DFT results

Within HSE06 + SOC, conduction electrons in Ca2InO6Sb (P21/c) is found to have a Seebeck coefficient at 900 K (doping 1e+18 per cm³) of -518 μV/K, a Seebeck coefficient at 900 K (doping 1e+19 per cm³) of -322 μV/K and a Seebeck coefficient at 900 K (doping 1e+20 per cm³) of -143 μV/K.
Holes in ZnC2O4N4H6 (Pc) was studied in r2SCAN + SOC, where its Seebeck coefficient at 900 K (doping 1e+18 per cm³) equals 811 μV/K, its Seebeck coefficient at 900 K (doping 1e+19 per cm³) equals 612 μV/K, its Seebeck coefficient at 900 K (doping 1e+20 per cm³) equals 414 μV/K and its Seebeck coefficient at 900 K (doping 1e+21 per cm³) equals 214 μV/K.
Electrons in rock-salt PrN (Fm-3m) was studied in hybrid DFT (HSE06), where its Seebeck coefficient at 900 K (doping 1e+18 per cm³) equals -136 μV/K, its Seebeck coefficient at 900 K (doping 1e+19 per cm³) equals -290 μV/K and its Seebeck coefficient at 900 K (doping 1e+20 per cm³) equals -174 μV/K.
Within r2SCAN + SOC, holes in Al2CaO4 (P63) is found to have a Seebeck coefficient at 900 K (doping 1e+18 per cm³) of 787 μV/K, a Seebeck coefficient at 900 K (doping 1e+19 per cm³) of 589 μV/K, a Seebeck coefficient at 900 K (doping 1e+20 per cm³) of 391 μV/K and a Seebeck coefficient at 900 K (doping 1e+21 per cm³) of 196 μV/K.
Within r2SCAN + SOC, electrons in GeSbTe3 (R-3) (remark: The undoped crystal's own electrons and holes change the coefficient by 10 μV/K or more up to 10¹⁸ per cm³ at 600 K and up to 10¹⁹ at 900 K, and the second set's often at heavier doping and lower temperature too. Those values hang on the gap, and on giving electrons and holes the same relaxation time. r2SCAN usually makes a gap too narrow. HSE06 gives these bands a gap of 0.34 eV) is found to have a Seebeck coefficient at 900 K (doping 1e+18 per cm³) of -75 μV/K, a Seebeck coefficient at 900 K (doping 1e+19 per cm³) of -171 μV/K, a Seebeck coefficient at 900 K (doping 1e+20 per cm³) of -214 μV/K and a Seebeck coefficient at 900 K (doping 1e+21 per cm³) of -96 μV/K.
Conduction electrons in Li2Nb4O11 (C2/c) was studied in r2SCAN + SOC, where its Seebeck coefficient at 900 K (doping 1e+18 per cm³) equals -748 μV/K, its Seebeck coefficient at 900 K (doping 1e+19 per cm³) equals -550 μV/K, its Seebeck coefficient at 900 K (doping 1e+20 per cm³) equals -352 μV/K and its Seebeck coefficient at 900 K (doping 1e+21 per cm³) equals -157 μV/K.
Within HSE06 + SOC, conduction electrons in Al3O6Y (C2/c) is found to have a Seebeck coefficient at 900 K (doping 1e+18 per cm³) of -542 μV/K, a Seebeck coefficient at 900 K (doping 1e+19 per cm³) of -345 μV/K and a Seebeck coefficient at 900 K (doping 1e+20 per cm³) of -162 μV/K.
Holes in Bi2WO6 (P42/mnm) was studied in r2SCAN + SOC, where its Seebeck coefficient at 900 K (doping 1e+18 per cm³) equals 714 μV/K, its Seebeck coefficient at 900 K (doping 1e+19 per cm³) equals 518 μV/K, its Seebeck coefficient at 900 K (doping 1e+20 per cm³) equals 328 μV/K and its Seebeck coefficient at 900 K (doping 1e+21 per cm³) equals 172 μV/K.
Holes in InSe3YZn (Cmcm) was studied in r2SCAN + SOC, where its Seebeck coefficient at 900 K (doping 1e+18 per cm³) equals 639 μV/K, its Seebeck coefficient at 900 K (doping 1e+19 per cm³) equals 441 μV/K, its Seebeck coefficient at 900 K (doping 1e+20 per cm³) equals 246 μV/K and its Seebeck coefficient at 900 K (doping 1e+21 per cm³) equals 84 μV/K.
Holes in As4Mg (P41212) was studied in r2SCAN + SOC (remark: The undoped crystal's own electrons and holes change the coefficient by 10 μV/K or more up to 10¹⁸ per cm³ at 900 K, and the second set's often at heavier doping and lower temperature too. Those values hang on the gap, and on giving electrons and holes the same relaxation time. r2SCAN usually makes a gap too narrow. HSE06 gives these bands a gap of 1.45 eV), where its Seebeck coefficient at 900 K (doping 1e+18 per cm³) equals 612 μV/K, its Seebeck coefficient at 900 K (doping 1e+19 per cm³) equals 545 μV/K, its Seebeck coefficient at 900 K (doping 1e+20 per cm³) equals 350 μV/K and its Seebeck coefficient at 900 K (doping 1e+21 per cm³) equals 157 μV/K.
Within HSE06 + SOC, holes in Ag2BeSe4Sn (I-42m) is found to have a Seebeck coefficient at 900 K (doping 1e+18 per cm³) of 83 μV/K, a Seebeck coefficient at 900 K (doping 1e+19 per cm³) of 487 μV/K, a Seebeck coefficient at 900 K (doping 1e+20 per cm³) of 316 μV/K and a Seebeck coefficient at 900 K (doping 1e+21 per cm³) of 148 μV/K.
Holes in Sr5Sb3F (I4/mcm) was studied in HSE06 + SOC, where its Seebeck coefficient at 900 K (doping 1e+18 per cm³) equals 516 μV/K, its Seebeck coefficient at 900 K (doping 1e+19 per cm³) equals 349 μV/K, its Seebeck coefficient at 900 K (doping 1e+20 per cm³) equals 177 μV/K and its Seebeck coefficient at 900 K (doping 1e+21 per cm³) equals 62 μV/K.
Holes in Sb4Se3 (R-3m) was studied in HSE06 + SOC, where its Seebeck coefficient at 900 K (doping 1e+18 per cm³) equals 12 μV/K, its Seebeck coefficient at 900 K (doping 1e+19 per cm³) equals 13 μV/K, its Seebeck coefficient at 900 K (doping 1e+20 per cm³) equals 15 μV/K and its Seebeck coefficient at 900 K (doping 1e+21 per cm³) equals 5 μV/K.
Within r2SCAN + SOC, conduction electrons in BiO7Y3 (P-1) is found to have a Seebeck coefficient at 900 K (doping 1e+18 per cm³) of -622 μV/K, a Seebeck coefficient at 900 K (doping 1e+19 per cm³) of -424 μV/K, a Seebeck coefficient at 900 K (doping 1e+20 per cm³) of -233 μV/K and a Seebeck coefficient at 900 K (doping 1e+21 per cm³) of -75 μV/K.
Within r2SCAN + SOC, holes in As (Cmce) (remark: The undoped crystal's own electrons and holes change the coefficient by 10 μV/K or more up to 10¹⁹ per cm³ at 300 K, up to 10¹⁹ at 600 K and up to 10²⁰ at 900 K, and the second set's often at heavier doping and lower temperature too. Those values, of which some even have their sign reversed, hang on the gap, and on giving electrons and holes the same relaxation time. r2SCAN usually makes a gap too narrow. HSE06 gives these bands a gap of 0.28 eV) is found to have a Seebeck coefficient at 900 K (doping 1e+18 per cm³) of -52 μV/K, a Seebeck coefficient at 900 K (doping 1e+19 per cm³) of -11 μV/K, a Seebeck coefficient at 900 K (doping 1e+20 per cm³) of 158 μV/K and a Seebeck coefficient at 900 K (doping 1e+21 per cm³) of 97 μV/K.
Within HSE06 + SOC, holes in Al10O16Zn (R3m) (remark: The holes are so heavy that they may hop rather than move in bands, which the calculation assumes) is found to have a Seebeck coefficient at 900 K (doping 1e+18 per cm³) of 845 μV/K, a Seebeck coefficient at 900 K (doping 1e+19 per cm³) of 647 μV/K, a Seebeck coefficient at 900 K (doping 1e+20 per cm³) of 449 μV/K and a Seebeck coefficient at 900 K (doping 1e+21 per cm³) of 252 μV/K.
Within r2SCAN + SOC, holes in InAsSe (Pnma) (remark: The undoped crystal's own electrons and holes change the coefficient by 10 μV/K or more up to 10¹⁸ per cm³ at 900 K, and the second set's often at heavier doping and lower temperature too. Those values hang on the gap, and on giving electrons and holes the same relaxation time. r2SCAN usually makes a gap too narrow. HSE06 gives these bands a gap of 1.22 eV) is found to have a Seebeck coefficient at 900 K (doping 1e+18 per cm³) of 409 μV/K, a Seebeck coefficient at 900 K (doping 1e+19 per cm³) of 492 μV/K, a Seebeck coefficient at 900 K (doping 1e+20 per cm³) of 301 μV/K and a Seebeck coefficient at 900 K (doping 1e+21 per cm³) of 117 μV/K.
Holes in ε-NTa (P-62m) was studied in r2SCAN + SOC (remark: The undoped crystal's own electrons and holes change the coefficient by 10 μV/K or more up to 10²⁰ per cm³ at 300 K, up to 10²¹ at 600 K and up to 10²¹ at 900 K, and the second set's often at heavier doping and lower temperature too. Those values, of which some even have their sign reversed, hang on the overlap, and on giving electrons and holes the same relaxation time. r2SCAN can close a real gap. HSE06 gives these bands no gap), where its Seebeck coefficient at 900 K (doping 1e+18 per cm³) equals -3 μV/K, its Seebeck coefficient at 900 K (doping 1e+19 per cm³) equals -3 μV/K, its Seebeck coefficient at 900 K (doping 1e+20 per cm³) equals -3 μV/K and its Seebeck coefficient at 900 K (doping 1e+21 per cm³) equals -1 μV/K.
Within HSE06 + SOC, holes in ordered CuIn0.5Al0.5S2 (I-4) is found to have a Seebeck coefficient at 900 K (doping 1e+18 per cm³) of 788 μV/K, a Seebeck coefficient at 900 K (doping 1e+19 per cm³) of 590 μV/K, a Seebeck coefficient at 900 K (doping 1e+20 per cm³) of 392 μV/K and a Seebeck coefficient at 900 K (doping 1e+21 per cm³) of 200 μV/K.
Within r2SCAN + SOC, conduction electrons in I-Cu2S4W (I-42m) is found to have a Seebeck coefficient at 900 K (doping 1e+18 per cm³) of -778 μV/K, a Seebeck coefficient at 900 K (doping 1e+19 per cm³) of -582 μV/K, a Seebeck coefficient at 900 K (doping 1e+20 per cm³) of -386 μV/K and a Seebeck coefficient at 900 K (doping 1e+21 per cm³) of -202 μV/K.
Within HSE06 + SOC, conduction electrons in Ca2GeO4 (Fddd) is found to have a Seebeck coefficient at 900 K (doping 1e+18 per cm³) of -528 μV/K, a Seebeck coefficient at 900 K (doping 1e+19 per cm³) of -331 μV/K and a Seebeck coefficient at 900 K (doping 1e+20 per cm³) of -151 μV/K.
Within HSE06 + SOC, conduction electrons in FLa2NSe (C2/m) is found to have a Seebeck coefficient at 900 K (doping 1e+18 per cm³) of -711 μV/K, a Seebeck coefficient at 900 K (doping 1e+19 per cm³) of -513 μV/K, a Seebeck coefficient at 900 K (doping 1e+20 per cm³) of -318 μV/K and a Seebeck coefficient at 900 K (doping 1e+21 per cm³) of -143 μV/K.
Within HSE06 + SOC, conduction electrons in NbO5Ta (Cc) is found to have a Seebeck coefficient at 900 K (doping 1e+18 per cm³) of -711 μV/K, a Seebeck coefficient at 900 K (doping 1e+19 per cm³) of -513 μV/K, a Seebeck coefficient at 900 K (doping 1e+20 per cm³) of -318 μV/K and a Seebeck coefficient at 900 K (doping 1e+21 per cm³) of -145 μV/K.
Within r2SCAN + SOC, holes in C6H4CuN5 (P-1) (remark: The holes are so heavy that they may hop rather than move in bands, which the calculation assumes) is found to have a Seebeck coefficient at 900 K (doping 1e+18 per cm³) of 801 μV/K, a Seebeck coefficient at 900 K (doping 1e+19 per cm³) of 604 μV/K, a Seebeck coefficient at 900 K (doping 1e+20 per cm³) of 405 μV/K and a Seebeck coefficient at 900 K (doping 1e+21 per cm³) of 204 μV/K.
Within r2SCAN + SOC, holes in YGaO3 (C2/c) is found to have a Seebeck coefficient at 900 K (doping 1e+18 per cm³) of 760 μV/K, a Seebeck coefficient at 900 K (doping 1e+19 per cm³) of 562 μV/K, a Seebeck coefficient at 900 K (doping 1e+20 per cm³) of 364 μV/K and a Seebeck coefficient at 900 K (doping 1e+21 per cm³) of 172 μV/K.
Within HSE06 + SOC, holes in In2Ga3As3S3 (Pmm2) is found to have a Seebeck coefficient at 900 K (doping 1e+18 per cm³) of 578 μV/K, a Seebeck coefficient at 900 K (doping 1e+19 per cm³) of 381 μV/K, a Seebeck coefficient at 900 K (doping 1e+20 per cm³) of 201 μV/K and a Seebeck coefficient at 900 K (doping 1e+21 per cm³) of 107 μV/K.
Conduction electrons in Al2O4Sn (Ama2) was studied in HSE06 + SOC, where its Seebeck coefficient at 900 K (doping 1e+18 per cm³) equals -711 μV/K, its Seebeck coefficient at 900 K (doping 1e+19 per cm³) equals -513 μV/K, its Seebeck coefficient at 900 K (doping 1e+20 per cm³) equals -317 μV/K and its Seebeck coefficient at 900 K (doping 1e+21 per cm³) equals -132 μV/K.
Within r2SCAN + SOC, electrons in Mg2Ge3O8 (C2/m) is found to have a Seebeck coefficient at 900 K (doping 1e+18 per cm³) of -502 μV/K, a Seebeck coefficient at 900 K (doping 1e+19 per cm³) of -307 μV/K and a Seebeck coefficient at 900 K (doping 1e+20 per cm³) of -131 μV/K.
Conduction electrons in P4Sr3Zn2 (C2/m) was studied in HSE06 + SOC, where its Seebeck coefficient at 900 K (doping 1e+18 per cm³) equals -3 μV/K, its Seebeck coefficient at 900 K (doping 1e+19 per cm³) equals -72 μV/K, its Seebeck coefficient at 900 K (doping 1e+20 per cm³) equals -188 μV/K and its Seebeck coefficient at 900 K (doping 1e+21 per cm³) equals -49 μV/K.
Within HSE06 + SOC, holes in BrCuTe2 (P21/c) is found to have a Seebeck coefficient at 900 K (doping 1e+18 per cm³) of 692 μV/K, a Seebeck coefficient at 900 K (doping 1e+19 per cm³) of 552 μV/K, a Seebeck coefficient at 900 K (doping 1e+20 per cm³) of 356 μV/K and a Seebeck coefficient at 900 K (doping 1e+21 per cm³) of 165 μV/K.
Within r2SCAN + SOC, conduction electrons in BeP4Si2Zn (I-4) is found to have a Seebeck coefficient at 900 K (doping 1e+18 per cm³) of -657 μV/K, a Seebeck coefficient at 900 K (doping 1e+19 per cm³) of -460 μV/K, a Seebeck coefficient at 900 K (doping 1e+20 per cm³) of -266 μV/K and a Seebeck coefficient at 900 K (doping 1e+21 per cm³) of -107 μV/K.
Within r2SCAN + SOC, holes in NH4AgMoS4 (I-4) (remark: The undoped crystal's own electrons and holes change the coefficient by 10 μV/K or more up to 10¹⁸ per cm³ at 900 K, and the second set's often at heavier doping and lower temperature too. Those values hang on the gap, and on giving electrons and holes the same relaxation time. r2SCAN usually makes a gap too narrow. HSE06 gives these bands a gap of 2.02 eV) is found to have a Seebeck coefficient at 900 K (doping 1e+18 per cm³) of 788 μV/K, a Seebeck coefficient at 900 K (doping 1e+19 per cm³) of 608 μV/K, a Seebeck coefficient at 900 K (doping 1e+20 per cm³) of 410 μV/K and a Seebeck coefficient at 900 K (doping 1e+21 per cm³) of 211 μV/K.